Simulation summary

Calculations on a (110)-oriented surface of RuIr4 (#87) (slab thickness = 4.3 Å) with PBEsol+DMFT yield an electronic specific heat coefficient C_el/T of 22.645 mJ/(mol K²).